Simulation summary

When RbTl2MnS4 (I-42m, #121) is calculated with r²SCAN+rVV10, the sizes of spin moments (with spin-orbit coupling, Mn) is 3.34 μB.

When Cs2Bi2NpS6 (C2/m) is calculated with r²SCAN+rVV10, the sizes of spin moments (with spin-orbit coupling, Np) is 2.80 μB.

When VPd12Sb3 (P4/mmm) is calculated with DFT (r2SCAN), the sizes of spin moments (with spin-orbit coupling, V) is 1.99 μB.

We ran r²SCAN+U+rVV10 on RbTlMn2Br8 (P-3, #147) and found that its sizes of spin moments (with spin-orbit coupling, Mn) is 4.35 μB.

When FeRhIr6 (P4/mmm, #123) is calculated with DFT (r2SCAN), the sizes of spin moments (with spin-orbit coupling, Fe) is 3.18 μB.

When EuCrTeO6 (P-31c, #163) is calculated with DFT (r2SCAN), the sizes of spin moments (with spin-orbit coupling, Eu) is 6.11 μB, the sizes of spin moments (with spin-orbit coupling, Cr) is 2.25 μB and the net spin moment (with spin-orbit coupling) is 8.97 μB per formula unit.

We ran r²SCAN+rVV10 on FrZnAmTe3 (Cmcm, #63) and found that its sizes of spin moments (with spin-orbit coupling, Am) is 6.00 μB.

We ran r²SCAN+U on Cu5SnO4(BO3)2 (P2_1/c, #14) and found that its sizes of spin moments (with spin-orbit coupling, Cu) is 0.70 μB and its net spin moment (with spin-orbit coupling) is 1.00 μB per formula unit.

We ran r²SCAN+U on Li4Ni3Cr3Te2O16 (Cm, #8) and found that its sizes of spin moments (with spin-orbit coupling, Ni) is 1.58 μB and its net spin moment (with spin-orbit coupling) is 1.44 μB per formula unit.

We ran DFT (r2SCAN) on ScMnPt2 (Pmmm, #47) and found that its sizes of spin moments (with spin-orbit coupling, Mn) is 4.16 μB.

We ran r²SCAN+U on HgNiOsO6 (P312, #149) and found that its sizes of spin moments (with spin-orbit coupling, Ni) is 1.59 μB.

We ran DFT (r2SCAN) on MgHgF6 (R-3, #148) and found that its sizes of spin moments (with spin-orbit coupling, Hg) is 0.60 μB, its sizes of spin moments (with spin-orbit coupling, F) is 0.22 μB and its net spin moment (with spin-orbit coupling) is 1.96 μB per formula unit.